Simulation summary

Cu2PtRe3N6 [P-62m] | r²SCAN | volume of the conventional unit cell 130.2 Å³ | number of formula units Z 1